Calculated properties

According to r2SCAN+rVV10, I4/mmm Ba2HfS4(001) on R-3m KPrS2(0001) has a work of separation of 0.22 J m-2, a minimum interfacial distance of 3.09 Å and an interface dipole potential of 0.72 eV. According to r2SCAN+rVV10, Ba2 K1 Pa1 Se5 in Immm has a calculated minimum direct band gap with spin-orbit coupling of 1.23 eV. At the r²SCAN level, In3 Sr1 in Cmcm shows an In 5s orbital occupancy per atom of 1.2, an indium 5s band centre (filled states only, Fermi level at zero) of -5.59 eV, an In 5p orbital occupancy per atom of 2.2 and an indium 5p band centre (filled states only, Fermi level at zero) of -2.89 eV. At the r²SCAN level, a film of Pt2Sn3 on GaN (000-1) shows an interfacial energy γ of 1.53 J m-2. According to HSE06, Cu2 S3 Y1 in C2/m has a calculated band gap of 0.0 eV. According to r2SCAN+rVV10, Co1 S5 Sb2 Sr1 in P212121 has a V/N of 23 Å^3/atom. At the r²SCAN level, In16 La4 Ni3 in P4/mmm shows a compression modulus of 66 GPa. According to r²SCAN, the (10-10) facet of gamma-Ni31Si12 (terminated by Ni over Ni2Si) has a work function of 4.9 eV. At the r2SCAN+rVV10 level, monolayer SnSe2 on Ca2N (remark: the sheet didn't stay whole) shows an unrelaxed work of separation W_sep of 2.375 J m-2, a vertical separation d_z at the interface of 2.416 Å, a work function Φ of the contact of 3.607 eV and a vacuum level change (sheet-covered minus bare surface) of 1.404 eV. According to r2SCAN+rVV10, the (100) facet of Ge1 S4 Si1 in I-4 (remark: may be polar) has a surface energy σ of 0.8 J m-2. According to r²SCAN, a dilute Sr solute on W's site in δ-WN in P-6m2 has an E_sol at the solubility limit of 1.78 eV and a solute-induced volume change of 9.8 Å³ per solute atom. At the r²SCAN level, Ca1 Cu1 La1 in Cmcm shows a width of the photon-energy range with hyperbolic dispersion of 0.00 eV and an average interband contribution to Im(ε) in the 800–2500 nm range of 37.